First-principles data

1. Sm(NH2SO3)3·2H2O [P-1]: r²SCAN+rVV10 stiffness coefficient c11 69.6 GPa, stiffness coefficient c12 9.6 GPa, stiffness coefficient c13 22.1 GPa, stiffness coefficient c22 42.7 GPa, stiffness coefficient c23 23.6 GPa, stiffness coefficient c33 76.2 GPa
2. AlSeI [C2/m]: LDA lowest Γ-point phonon frequency excluding acoustic modes (imaginary reported as negative) 30.04 cm-1
3. MgCu3Al2 [P4/mmm]: r2SCAN volume-normalised absorption cross-section of a small spherical particle in water over 400–700 nm 9.4 μm²/μm³, volume-normalised absorption cross-section of a small spherical particle in water over 700–1350 nm 3.6 μm²/μm³
4. MoS [Pm]: r²SCAN+rVV10 ρ 6.21 g/cm^3, energy relative to competing phases 42 meV atom⁻¹, cohesive energy Ec 5.24 eV per atom, electronic density of states at the Fermi level N(EF) 0.14 per eV per atom